Compound; Symmetry; Theory; Density of electronic states g(E) within roughly 0.2 eV on either side of the Fermi level [states/eV per atom]; Mean Fermi velocity ⟨vF⟩ [10⁵ m/s]
CuO; P4_2/mmc; r2SCAN+D4; 0.552; 2.971